Y3Mg3Cu2Ag (P-62m) by DFT (r2SCAN) -> n(Y 4d) per atom summed over filled states 2.3, centre of gravity of the occupied Y 4d states with respect to the Fermi energy -1.57 eV, n(Cu 3d) per atom summed over filled states 9.7, centre of gravity of the occupied Cu 3d states with respect to the Fermi energy -3.12 eV, n(Ag 4d) per atom summed over filled states 9.8, centre of gravity of the occupied Ag 4d states with respect to the Fermi energy -5.52 eV
CsErZnSe3 (Cmcm), Cs on Er's site by r2SCAN+rVV10 with HSE06 band edges (remark: further charges may be stable; 4f levels left out) -> transition level ε(−1/−2) measured from the VBM 1.24 eV, transition level ε(−1/−2) measured down from the CBM 1.81 eV
Im-3m Fe(110) deposited on C2/c Ta2O5(100) by r2SCAN+rVV10 (remark: this method failed a lab check: work of separation) -> ideal work of separation (W_sep) 1.72 J m-2
diamond-cubic germanium (Fd-3m), nearest-neighbor B_Ge–S_Ge pair by hybrid DFT (HSE06) -> E_bind (isolated defects minus complex) for Fermi level at the valence band maximum 0.32 eV, E_bind (isolated defects minus complex) for Fermi level in the middle of the gap 0.23 eV, E_bind (isolated defects minus complex) for Fermi level at the conduction band minimum -0.10 eV, E_bind (isolated defects minus complex) for neutral defects 0.65 eV